1. SrHfO3 (strontium hafnium oxide) (No. 167): r2SCAN meta-GGA magnetic moment 0.00 μB per formula unit
2. Bi5Gd3O12 (No. 217): r2SCAN meta-GGA magnetic moment 7.0 μB per formula unit
3. TaTiLaO6 (No. 5): r2SCAN meta-GGA magnetic moment 0.00 μB per formula unit
4. Pd5Fe4 (No. 139): rVV10 magnetic moment 12.77 μB per formula unit
5. Bi3ZnSm (No. 221): r2SCAN+rVV10 (remark: 4f moments left out) magnetic moment 0.00 μB per formula unit
6. CuAu-ordered AlGaN2: r2SCAN meta-GGA magnetic moment 0.00 μB per formula unit
7. TlZnMoO4(OH) (Pnma): r2SCAN meta-GGA magnetic moment 0.00 μB per formula unit
8. SnMoTi2 (No. 225): r2SCAN meta-GGA magnetic moment 0.00 μB per formula unit
9. ZnTb4Se3 (No. 139): r2SCAN meta-GGA (remark: 4f moments left out) magnetic moment 0.00 μB per formula unit
10. GaIn3O6 (No. 206): HSE06 hybrid DFT magnetic moment 0.00 μB per formula unit
11. N2H8VO8P2 (No. 100): r2SCAN+U+rVV10 magnetic moment 0.00 μB per formula unit
12. thortveitite-type indium pyrosilicate: HSE06 hybrid DFT magnetic moment 0.00 μB per formula unit
13. La2NaCsO4 (No. 2): r2SCAN+rVV10 magnetic moment 0.00 μB per formula unit
14. La3SnN (Pm-3m): DFT (PBEsol) magnetic moment 0.00 μB per formula unit
15. Al4ThC4 (No. 87): r2SCAN meta-GGA magnetic moment 0.00 μB per formula unit
16. V3Ca5O13 (No. 174): r2SCAN+rVV10 magnetic moment 0.00 μB per formula unit
17. KBa7Bi3Te3 (R3): r2SCAN+rVV10 magnetic moment 0.00 μB per formula unit
18. In3Rh4Tb2 (No. 64): r2SCAN meta-GGA (remark: 4f moments left out) magnetic moment 0.00 μB per formula unit
19. PbCs2O3 (No. 63): r2SCAN+rVV10 magnetic moment 0.00 μB per formula unit
20. Sr2SiSe4 (No. 4): HSEsol magnetic moment 0.00 μB per formula unit
21. Co3Fe2Mn (No. 123): r2SCAN meta-GGA magnetic moment 14.01 μB per formula unit
22. Ga2Ru3MnZr6O2 (No. 44): r2SCAN meta-GGA magnetic moment 0.00 μB per formula unit
23. KPu(SO4)2 (P-1): r2SCAN+U magnetic moment 5.00 μB per formula unit
24. Au3YSm2Sb4 (No. 9): r2SCAN meta-GGA (remark: 4f moments left out) magnetic moment 0.00 μB per formula unit
25. Al8Re9Si10 (No. 107): r2SCAN meta-GGA magnetic moment 0.00 μB per formula unit
26. Be15B2C7 (No. 160): r2SCAN meta-GGA magnetic moment 0.00 μB per formula unit
27. In7Co2La3 (No. 65): r2SCAN meta-GGA magnetic moment 0.00 μB per formula unit
28. AlW2B2 (No. 65): r2SCAN meta-GGA magnetic moment 0.00 μB per formula unit
29. Hf3C2O (C2/m): r2SCAN meta-GGA magnetic moment 0.00 μB per formula unit
30. Ta3Li9N8 (No. 164): r2SCAN meta-GGA magnetic moment 0.00 μB per formula unit
31. V2P5O16 (No. 13): r2SCAN meta-GGA magnetic moment 3.00 μB per formula unit
32. Bi(CO3)(OH) (Pna21): r2SCAN meta-GGA magnetic moment 0.00 μB per formula unit